Computed values

1. Co2P-type FeMnP: r2SCAN total spin moment per formula unit 4.0 μB
2. Al₂Cu₃ [R3̄m]: r2SCAN total spin moment per formula unit 0.00 μB
3. AlNaSi₇P₂ [P2₁/m]: HSE06 total spin moment per formula unit 0.00 μB
4. IrZn₂BiO₈ [Cmmm]: r2SCAN total spin moment per formula unit 0.00 μB
5. VMo₂S₄Se₂ [P3m1]: HSE06+D3(BJ) total spin moment per formula unit 1.00 μB
6. Ni47Cu16In [I4/mmm]: r2SCAN (remark: the magnetic order is undecided) total spin moment per formula unit 25.52 μB
7. InNiCoSb [Pmma]: rMS-RPBEl (remark: another spin order may be lower) total spin moment per formula unit 0.91 μB
8. Tl3MnBr5 [C2/c]: r2SCAN+rVV10 total spin moment per formula unit 0.00 μB
9. Ga₈CoSc₂ [P4/mmm]: r2SCAN total spin moment per formula unit 0.00 μB
10. Ta₂MgO₄ [Pnnm]: HSE06 total spin moment per formula unit 0.00 μB
11. MgTbNi [Cmcm]: optPBE-vdW (remark: other calculations of this phase find no net moment) total spin moment per formula unit 6.01 μB
12. AgPdMg₂GeSb [P2₁/m]: r2SCAN+rVV10 total spin moment per formula unit 0.00 μB
13. IrMn [Pmma]: PBEsol+SOC total spin moment per formula unit 0.00 μB
14. MoPbF₆ [I4/m]: OFR2 (remark: another spin order may be lower) total spin moment per formula unit 2.0 μB
15. Hf₃O [P6₃22]: r2SCAN total spin moment per formula unit 0.00 μB
16. Ni₂CoMnTe₈ [C2/m]: rVV10 (remark: not the ground state) total spin moment per formula unit 2.58 μB
17. NbSnCoO₆ [P3̄1m]: r2SCAN+U+rVV10 total spin moment per formula unit 0.00 μB
18. AlNiCoNb [P4̄3m]: r2SCAN (remark: doubtful; another spin order may be lower) total spin moment per formula unit 1.50 μB
19. CsZnF₃ (cesium trifluorozincate) [P6₃/mmc]: r2SCAN total spin moment per formula unit 0.00 μB
20. DySCl [Pmmn]: r2SCAN+D4 (remark: 4f moments left out) total spin moment per formula unit 0.00 μB
21. MgLiC₂N [P6₃mc]: r2SCAN+rVV10 total spin moment per formula unit 0.00 μB
22. Mg(ClO₄)₂ (anhydrous magnesium perchlorate) [P3̄]: vdW-DF-cx total spin moment per formula unit 0.00 μB
23. CuTi [P6₃/mmc]: r2SCAN (remark: another spin order may be lower) total spin moment per formula unit 1.17 μB
24. ScAlCO [R-3m]: r2SCAN total spin moment per formula unit 0.00 μB